First-principles data

Crystal; Space group; Case; Method; Remark; Result
C17H16ClN2O2P; P-1, No. 2; -; HSE06; -; "calculated least direct gap 3.79 eV; calculated band gap with spin-orbit coupling 3.66 eV"
β-Al0.75Ga1.25O3–β-Al0.5In0.25Ga1.25O3 heterointerface (substrate: β-Al0.5In0.25Ga1.25O3(001)); -; -; a dielectric-dependent hybrid+SOC; -; "electron barrier from the first layer into the second -0.418 eV; calculated first layer's gap 5.611 eV; calculated second layer's gap 5.105 eV"
SrAg2MnCl6; R-3; -; r2SCAN+U+rVV10; -; calculated least direct gap 3.56 eV
NbVO4; P2/c, No. 13; at a temperature of 300 K; r2SCAN+U; -; "frequency below which heat is carried (50%) 88 cm-1; frequency below which heat is carried (90%) 267 cm-1"
RbAgSeTe2; C2/c, No. 15; -; PBEsol; -; volume 31.6 Å³ per atom
K4ScNp3S8; R-3m; -; HSE06; -; calculated band gap 1.19 eV
WOs2Ni; P4/mmm, No. 123; using the WFe2Ni cell parameters; MACE-MPA-0 (machine-learned potential); -; "shear modulus (Hill average) 276.0 GPa; Young's modulus (Hill average) 738.1 GPa; elastic constant C11 1039 GPa; elastic constant C12 527.3 GPa; elastic constant C13 672.3 GPa; elastic constant C33 996.7 GPa"
BeSiP2; Pna21, No. 33; -; HISS; -; lowest optical phonon at the zone centre (negative if imaginary) 143.8 cm⁻¹
RuGaF6; R-3, No. 148; -; r2SCAN; -; bulk modulus 48 GPa
C2H8N4O4S2; P-1, No. 2; -; r2SCAN+SOC; -; r2SCAN gap with the coupling 3.16 eV
antiperovskite Mn3RhN; Pm-3m, No. 221; -; PBEsol; -; "resistivity at 300 K (a) 34 μΩ cm; resistivity at 300 K (c) 84 μΩ cm"
NbAu2; I4/mmm, No. 139; -; WC; -; "density of states within about 0.2 eV of the Fermi level 0.623 states/eV per atom; mean Fermi velocity 6.830 10⁵ m/s; shear modulus (Hill average) 60.10 GPa; Young's modulus (Hill average) 163.6 GPa; elastic constant C11 252.1 GPa; elastic constant C12 156.6 GPa"
NaCa3Bi2H(100) surface; Immm, No. 71; slab thickness = 6.9 Å; r2SCAN; -; calculated band gap 0.00 eV
C2S7Cl6; P-1; -; r2SCAN+rVV10; -; "electrons per atom (filled shells, C 2p) 2.8; electrons per atom (filled shells, S 3p) 4.1; band centre from the valence band top (filled shells, S 3p) -3.07 eV; electrons per atom (filled shells, Cl 3p) 5.0; band centre from the valence band top (filled shells, Cl 3p) -3.14 eV"
ordered Sc0.25Ga0.25Al0.5N; Pmm2, No. 25; -; DD-r2SCANH; -; calculated band gap 4.42 eV
Hf3In3Al2; P-62m, No. 189; -; r2SCAN; -; volume 20.5 Å³ per atom
BiFeSe; Pbca, No. 61; -; r2SCAN; -; "log moment slope with log volume 0.72; hydrostatic bulk modulus 58.7 GPa"
ordered Mg0.2Cd0.4Zn0.4O; Cm, No. 8; -; PET-OMat-S (machine-learned potential); -; "shear modulus (Hill average) 31.93 GPa; Young's modulus (Hill average) 87.20 GPa; Poisson's ratio (Hill average) 0.366; longitudinal speed of sound in a polycrystal 5.263 km/s; transverse speed of sound in a polycrystal 2.422 km/s; elastic Debye temperature 336.9 K"
K2SnAs2S6; P-3; -; r2SCAN+SOC; -; undoped conductivity over relaxation time (900 K) 0.0017 ×10¹⁸ per Ω m s
K6MoP4; P63mc, No. 186; -; r2SCAN+rVV10; -; "energy above hull 0.0 meV/atom; cohesive energy 2.89 eV/atom; density 2.21 g/cm³"
monoclinic HfO2; P21/c; S on O's site next to interstitial N; PBE0; "S_O–N_i(-1) can rearrange into a lower defect; S_O–N_i(-3) may not be converged; S_O–N_i can rearrange into a lower defect; a level of S_O–N_i may be missing"; transition level above valence band (-1/-3) 3.97 eV
Cs2AgBaCl5; Cmc21; -; r2SCAN+rVV10; -; "energy above hull 53 meV/atom; cohesive energy 3.65 eV/atom; density 3.78 g/cm³"
ScRhGe; P-62m, No. 189; -; r2SCAN; -; "interband ε2 (3 eV) 18; interband ε2 (5 eV) 8.4"
YInW2N6; P21/m, No. 11; -; r2SCAN; -; calculated band gap 1.38 eV